LiLuO4Si [Pnma, #62] / r²SCAN / electron mass (along a) 0.51 m_e / electron mass (along b) 0.52 m_e / electron mass (along c) 0.55 m_e
Cd2F8GaNa [Cmmm, #65] / r²SCAN / electron mass (along c) 0.49 m_e / electron mass (along b) 0.50 m_e / electron mass (along a) 0.54 m_e
Gd2I2Si [P-3m1, #164] / r2SCAN+rVV10 / electron mass (in the ab plane) 0.27 m_e / electron mass (along c) 1.4 m_e
F5K2Sc [C2/m, #12] / r²SCAN / electron mass (along b) 2.1 m_e / electron mass (at 23° from the normal to the ab plane) 23 m_e
B5CuO10Tb [Ibam, #72] / r²SCAN / electron mass (along b) 31 m_e / electron mass (along c) 45 m_e
Ca2ZnMoO6 [P21/c] / r²SCAN / electron mass (along b) 2.0 m_e / electron mass (at 16° from c) 3.3 m_e / electron mass (at 16° from the normal to the bc plane) 4.3 m_e
Ba2CaH6 [P-3m1, #164] / r²SCAN / electron mass (in the ab plane) 0.46 m_e / electron mass (along c) 0.98 m_e
MnS6Ta2 [C2/m, #12] / r2SCAN+rVV10 / electron mass (along b) 1.2 m_e / electron mass (at 10° from the normal to the ab plane) 4.2 m_e / electron mass (at 10° from a) 33 m_e
SrGdCuTe2S [Cmcm] / r2SCAN+rVV10 / electron mass (along a) 0.28 m_e / electron mass (along b) 0.64 m_e / electron mass (along c) 1.0 m_e
C6H8N4 [Pna21] / r2SCAN+rVV10 / electron mass (along b) 0.83 m_e / electron mass (along a) 4.5 m_e / electron mass (along c) 10 m_e
CuI4Ni [C2, #5] / r2SCAN+U+rVV10 / electron mass (along b) 3.2 m_e / electron mass (at 5° from c) 4.5 m_e / electron mass (at 5° from the normal to the bc plane) 7.9 m_e
Li2SSe3Tl2 [C2, #5] / r2SCAN+rVV10 / electron mass (at 21° from [101]) 0.30 m_e / electron mass (across that direction) 0.23 m_e
HP5Sr8 [I-4, #82] / r2SCAN+rVV10 / electron mass (in the ab plane) 2.6 m_e / electron mass (along c) 1.4 m_e
Gd2O6Se [I-42m, #121] / r²SCAN / electron mass (in the ab plane) 0.70 m_e / electron mass (along c) 0.91 m_e
KBrO2F2 [Cmcm] / r²SCAN / electron mass (along a) 2.7 m_e / electron mass (along c) 23 m_e
CaF9Rb3Zn2 [P-3m1, #164] / r²SCAN / electron mass (in the ab plane) 0.50 m_e / electron mass (along c) 0.58 m_e
BaO8TaV2 [P1, #1] / r2SCAN+U / electron mass (at 11° from the normal to the ac plane) 0.74 m_e / electron mass (at 12° from a) 1.6 m_e / electron mass (along c) 2.7 m_e
ClO4Sb2Tb [P4/mmm, #123] / r²SCAN / electron mass (in the ab plane) 0.27 m_e / electron mass (along c) 0.38 m_e
Ba2RhNpS6 [C2/m] / r²SCAN / electron mass (at 2° from the normal to the bc plane) 1.5 m_e / electron mass (along b) 3.5 m_e / electron mass (at 2° from c) 6.4 m_e
MoO36W11 [Pmmm, #47] / r²SCAN / electron mass (along a) 0.20 m_e / electron mass (along c) 0.57 m_e / electron mass (along b) 1.7 m_e
CsKNpS3 [C2/c] / r2SCAN+rVV10 / electron mass (at 8° from c) 4.0 m_e / electron mass (along b) 27 m_e / electron mass (at 8° from the normal to the bc plane) 28 m_e
F3Y [P63cm, #185] / r²SCAN / electron mass (in the ab plane) 13 m_e / electron mass (along c) 4.1 m_e
Ag2I6Pt [P-31m, #162] / r2SCAN+rVV10 / electron mass (in the ab plane) 2.6 m_e / electron mass (along c) 1.1 m_e
F6Ge2Zn [C2/c, #15] / r²SCAN / electron mass (at 20° from the normal to the ab plane) 1.3 m_e / electron mass (along b) 2.2 m_e / electron mass (at 20° from a) 5.2 m_e
ordered Hf0.5Zr0.5O2 [Cmmm, #65] / r²SCAN / electron mass (along a) 0.62 m_e / electron mass (along c) 0.72 m_e / electron mass (along b) 13 m_e
Cl8PbRb3Tl3 [R-3m, #166] / r2SCAN+rVV10 / electron mass (in the ab plane) 0.47 m_e / electron mass (along c) 1.1 m_e
C6H5NO5S [P-1, #2] / r2SCAN+rVV10 / electron mass (at 2° from c) 2.1 m_e
AlB2LaO6 [R-3, #148] / r²SCAN / electron mass (in the ab plane) 3.8 m_e
Cu2HfS2Se [C2/m, #12] / r²SCAN / electron mass (along b) 0.43 m_e / electron mass (at 18° from the normal to the bc plane) 1.1 m_e / electron mass (at 18° from c) 2.7 m_e
K3LaPr2Te6 [C2/m, #12] / r2SCAN+rVV10 / electron mass (along b) 0.46 m_e / electron mass (along a) 0.46 m_e / electron mass (normal to the ab plane) 0.69 m_e
BiNi2O6Sb [R3, #146] / r2SCAN+U / electron mass (in the ab plane) 3.3 m_e / electron mass (along c) 4.7 m_e
TlAgTe [Pnma] / r2SCAN+rVV10 / electron mass (along a) 0.20 m_e / electron mass (along c) 0.24 m_e / electron mass (along b) 0.26 m_e